Calculations on CaCsAs (P4/nmm) with N12-SX yield a calculated smallest direct gap of 2.364 eV. Calculations on CuTe2 (R-3m) with r²SCAN+D4 yield a volume of 25.4 Å³/atom. Calculations on Bi12NbO20 (I23) (at 300 K) with r2SCAN meta-GGA yield a median free path (heat carriers) of 21 nm, a median speed (heat carriers) of 1.6 km/s and a median lifetime (heat carriers) of 12 ps. Calculations on ScGe (Cmcm) with r2SCAN meta-GGA yield a nearest neighbours (Ge–Ge) of 2.61 Å and a nearest neighbours (Sc–Ge) of 2.76 Å. Calculations on a pair made of a N dopant on an O site and an Y dopant on a Hf site in HfSiO4 (I41/amd) with HSE06 hybrid DFT (remark: the host may rearrange around N_O–Y_Hf(+1)) yield a transition level above valence band (+1/0) of 1.52 eV and a transition level below conduction band (+1/0) of 5.72 eV. Calculations on VNb2B6 (P6/mmm) with r2SCAN meta-GGA yield an interband ε2 (3 eV) of 10 and an interband ε2 (5 eV) of 9.7. Calculations on Ta2Mn2Ba6Na2O17 (P-3m1) with r²SCAN+U shifted to the HSE06 gap yield a refractive index at 589 nm (across c) of 2.01 and a refractive index at 589 nm (along c) of 2.06. Calculations on CdBeGe2Sb4 (I-4) with SevenNet-0 (machine-learned potential) (remark: without LO-TO splitting) yield a top optical phonon of 376 cm-1. Calculations on TiZrBa2N4 (P4mm) (-1.2% (001) biaxial strain) with r2SCAN meta-GGA yield a lowest optical phonon at the zone centre (negative if imaginary) of 79.01 cm⁻¹. With r²SCAN+rVV10 and r²SCAN, we obtain for TaAg3Se2S2 (Cmm2) (remark: signs depend on the cell's orientation) a piezoelectric stress coefficient (e15) of 0.04 C/m², a piezoelectric stress coefficient (e24) of -0.05 C/m², a piezoelectric stress coefficient (e31) of 0.03 C/m², a piezoelectric stress coefficient (e32) of -0.05 C/m² and a piezoelectric stress coefficient (e33) of -0.01 C/m². Calculations on lakargiite (ZrCaO3) (at a temperature of 600 K) with r2SCAN meta-GGA yield a lattice thermal conductivity (a) of 2.3 W/(m K), a lattice thermal conductivity (b) of 2.6 W/(m K) and a lattice thermal conductivity (c) of 2.6 W/(m K). With r2SCAN meta-GGA, we obtain for Sn4GaAu3Ba2 (P-4m2) a resistivity times mean free path along worst axis of 47.5 ×10⁻¹⁶ Ω m². Calculations on Hf4SnSe5Te5 (P3m1) with HSE06 hybrid DFT yield a density of states within about 0.4 eV of the Fermi level of 0.118 states/eV per atom. Calculations on C6H16N2O6P2Pb (C2/c) with r²SCAN+rVV10 yield an energy above hull of 126 meV/atom, a cohesive energy of 4.35 eV/atom, a density of 2.68 g/cm³ and a formation energy with spin-orbit coupling of -0.685 eV/atom. Calculations on USrCsCl6 (P-31c) with r²SCAN+U yield a field gradient Vzz (Cs) of -0.46 ×10²¹ V/m², a field gradient's asymmetry (Cs) of 0.00, a quadrupole coupling size (Cs) of 0.038 MHz, a highest NQR line (Cs) of 0.008 MHz, a field gradient Vzz (Sr) of 1.38 ×10²¹ V/m² and a field gradient's asymmetry (Sr) of 0.00. With r2SCAN meta-GGA, we obtain for 3R-RhCuO2 a strongest infrared line of 569 cm-1, a strongest infrared line's intensity of 1204 km/mol, a total infrared intensity of 1489 km/mol and a highest polar longitudinal frequency of 720 cm-1. With r2SCAN meta-GGA, we obtain for Ga4SrBaO8 (P-31m) an electron mass (in the ab plane) of 0.36 m_e and an electron mass (along c) of 0.39 m_e. With r²SCAN with HSE06 band edges, we obtain for the Zr self-interstitial in c-Zr3N4 (I-43d) (remark: further charges may be stable) a zero phonon line (hole capture at charge +2) of 0.84 eV, a relaxation energy (hole capture at charge +2) of 0.34 eV, a mean phonon energy (hole capture at charge +2) of 59 meV, a classical barrier to nonradiative capture (hole capture at charge +2) of 0.18 eV, an emission peak if radiative (hole capture at charge +2) of 0.50 eV and an emission width at 300 K (hole capture at charge +2) of 0.37 eV. Calculations on Ba3As4P (Pnma) with r²SCAN+rVV10 yield a nearest neighbours (As–P) of 2.25 Å, a nearest neighbours (As–As) of 2.45 Å and a nearest neighbours (Ba–As) of 3.17 Å. Calculations on Co3V4Zr2C3 (C2/c) with r2SCAN meta-GGA yield a states at the Fermi level of 0.42 per eV per atom. Calculations on Al3PdTi2 (P63/mmc) with r2SCAN meta-GGA yield an electrons per atom (filled shells, Ti 3d) of 2.8, a band centre from the Fermi level (filled shells, Ti 3d) of -1.50 eV, an electrons per atom (filled shells, Pd 4d) of 9.3, a band centre from the Fermi level (filled shells, Pd 4d) of -4.25 eV, an electrons per atom (filled shells, Al 3p) of 2.5 and a band centre from the Fermi level (filled shells, Al 3p) of -3.53 eV. With r²SCAN+rVV10, we obtain for InK2Cl3 (Pmmn) a distance to the next valence band of 0.00 eV. With DFT (PBEsol), we obtain for NbRuCoAl (F-43m) a lattice constant a of 6.024 Å, a density of 8.504 g/cm³, a mean distance to the nearest neighbour of 2.609 Å and a mean distance from Nb to its 8 nearest neighbours of 2.609 Å. Calculations on BaCa2YPt (P4/mmm) with r2SCAN meta-GGA yield a nearest neighbours (Y–Pt) of 2.74 Å, a nearest neighbours (Ca–Pt) of 2.91 Å and a nearest neighbours (Ba–Ca) of 4.00 Å.